Calculations on Ag8Al8SeS15 (C2) with r2SCAN meta-GGA yield a volume of the unit cell of 1368 Å³ and a number of atoms in the cell of 64.
Calculations on c-HfO2 with TPSS yield a volume of the unit cell of 129.5 Å³ and a number of formula units Z of 4.
With HSE06 hybrid DFT, we obtain for monoclinic La2SbSe (C2/m) a volume of the unit cell of 252.8 Å³, a number of formula units Z of 2 and a volume per atom of 31.60 Å³.
Calculations on trigonal BaOsAsO6 (P312) with r2SCAN meta-GGA (remark: not the ground state) yield a volume of the unit cell (9 atoms) of 130.4 Å³ and a volume per atom of 14.49 Å³.